* SrBe2P2 (P-3m1): PET-OMAD-S+D3(BJ) (machine-learned potential) bulk modulus 85 GPa
* Th3Ni3Sb4 (I-43d): HSE06+D3 formation energy -1.20 eV per atom
* Ba5Ca7 (Pmm2): r2SCAN magnetic moment 0.01 μB per atom
* P6222 NbGe2 (10-10) grown on Pnma Ni3B (001): r²SCAN+rVV10 work of separation 4.14 J/m², shortest distance across 2.24 Å, contact potential -0.98 eV
* BSeF (C2/m): r²SCAN+rVV10 shifted to the HSE06 gap refractive index at long wavelengths 2.06, electronic permittivity 4.23, refractive index at 589 nm 2.12, birefringence at long wavelengths 0.403, birefringence at 589 nm 0.470, Abbe number 23
* MnRh4CuIn2 (P4/mmm): r2SCAN log moment slope with log volume 0.45, hydrostatic bulk modulus 180 GPa
* MoPtNi2 (I-4m2): r2SCAN resistivity from phonons at 300 K (in the basal plane) 18.07 μΩ cm, resistivity from phonons at 300 K (along c) 55.60 μΩ cm, electron-phonon coupling constant λ 0.357, electrons' mean free path at 300 K 4.598 nm
* Eu2ZnVO2Se2 (P3m1): r2SCAN magnetic moment 0.00 μB per atom
* Mn3Rh4Sn (I4/mmm): r2SCAN absorption of a small sphere in water (400 to 700 nm) 16 μm²/μm³, absorption of a small sphere in water (700 to 1350 nm) 5.2 μm²/μm³
* ramsdellite titanium dioxide (Pnma), -1.2% strain applied along the [001] axis: r2SCAN energy relative to the unstrained cell 0.405 meV/atom, uniaxial stress, positive in tension -0.936 GPa
* Cd2LaRh (Cmcm), keeping the Mg2LaRh lattice: PBEsol+DMFT largest lasting moment of a d shell in the paramagnet 0.034 μB, largest instantaneous moment of a d shell 1.078 μB, mass enhancement of the quasiparticles 1.037
* Rb4LiCd3F12 (Im-3m): HSE06 calculated band gap 0.00 eV